Computed values

Task: estimate the DFT (PBEsol) result for Sb4PO4I [C2/m].
Answer: conventional cell volume 358.2 Å³ and number of formula units Z 2

Q: What does SevenNet-0 (machine-learned potential) give for triclinic Ag2 As1 Cu1 O4 [P1]?
A: The conventional cell volume (8 atoms) is 114.5 Å³.

Task: estimate the r2SCAN+rVV10 result for In4SnS7 [Pmn21].
Answer: conventional cell volume 658.8 Å³, number of atoms in the cell 24 and volume per atom 27.45 Å³

Q: What does DFT (r2SCAN) give for cubic Ir1 Ta7 [Pm-3]?
A: The conventional cell volume is 141.5 Å³ and the number of atoms in the cell is 8.

Q: What does DFT (PBE) give for BiAl3O6 [R3]?
A: The conventional cell volume (hexagonal axes) is 309.1 Å³ and the number of formula units Z is 3.

Task: estimate the DFT (r2SCAN) result for tetragonal Hf5 Mn1 Sn2 [I4/mcm].
Answer: conventional cell volume 669.4 Å³, number of atoms in the cell 32 and volume per atom 20.92 Å³

Task: estimate the DFT (PBEsol) result for tetragonal Ca3 Mg4 Sc1 [P4/mmm].
Answer: conventional cell volume (Z = 1) 224.8 Å³

Task: estimate the hybrid DFT (HSE06) result for RbCdCl2Br [P4/mmm].
Answer: conventional cell volume 152.5 Å³ and number of formula units Z 1

Q: What does DFT (r2SCAN) give for orthorhombic Co2 Ir1 Sc6 [Immm]?
A: The conventional cell volume is 672.5 Å³ and the number of formula units Z is 4.

Q: What does SevenNet-0 (machine-learned potential) give for monoclinic O4 Ta1 Ti1 [P21/c]?
A: The conventional cell volume is 273.1 Å³, the number of formula units Z is 4 and the volume per atom is 11.38 Å³.

Task: estimate the DFT (r2SCAN) result for orthorhombic Sc1 Zn3 [Cmcm].
Answer: conventional cell volume (16 atoms) 258.4 Å³ and volume per atom 16.15 Å³

Q: What does MACE-MPA-0 (machine-learned potential) give for ZnGeSi2N4 [I-4]?
A: The conventional cell volume is 185.3 Å³, the number of formula units Z is 2 and the volume per atom is 11.58 Å³.

Q: What does DFT (PBEsol) give for monoclinic Ge1 S3 Sn2 [C2/c]?
A: The conventional cell volume (Z = 4) is 530.6 Å³.

Q: What does hybrid DFT (HSE06) give for Mo2NiSi2 [P4/mbm]?
A: The conventional cell volume is 131.0 Å³, the number of formula units Z is 2 and the volume per atom is 13.10 Å³.

Q: What does DFT (PBEsol) give for WZ gallium monoarsenide?
A: The conventional cell volume (4 atoms) is 90.54 Å³.

Task: estimate the DFT (r2SCAN) result for monoclinic Ca2 N9 Sr1 Zr6 [C2/m].
Answer: conventional cell volume (Z = 2) 472.0 Å³

Q: What does DFT (r2SCAN) give for orthorhombic Ga9 Pt2 Y3 [Immm]?
A: The conventional cell volume is 511.8 Å³, the number of formula units Z is 2 and the volume per atom is 18.28 Å³.

Q: What does PBE+D3(BJ) give for hexagonal Mo1 Nb1 S4 [P-6m2]?
A: The conventional cell volume is 107.9 Å³, the number of atoms in the cell is 6 and the volume per atom is 17.99 Å³.

Q: What does DFT (PBE) give for tetragonal Ga1 N2 Sc1 [P4/mmm]?
A: The conventional cell volume is 43.19 Å³ and the number of formula units Z is 1.

Task: estimate the r2SCAN+rVV10 result for triclinic K1 Na1 Sb2 Se4 [P1].
Answer: conventional cell volume 242.7 Å³ and number of formula units Z 1

Task: estimate the MACE-MPA-0 (machine-learned potential) result for tetragonal Au4 Ca1 Pt2 [I4/mmm].
Answer: conventional cell volume 268.2 Å³ and number of formula units Z 2

Task: estimate the MACE-MPA-0 (machine-learned potential) result for tetragonal O8 Si3 Ti1 [P-4].
Answer: conventional cell volume 207.4 Å³, number of atoms in the cell 12 and volume per atom 17.28 Å³

Q: What does DFT (PBEsol) give for trigonal N3 Ti2 Zr1 [P-3m1]?
A: The conventional cell volume (6 atoms) is 60.75 Å³ and the volume per atom is 10.13 Å³.

Task: estimate the hybrid DFT (HSE06) result for monoclinic Cd1 K4 Pb1 Sn1 Zn1 [Cm].
Answer: conventional cell volume 607.2 Å³ and number of atoms in the cell 16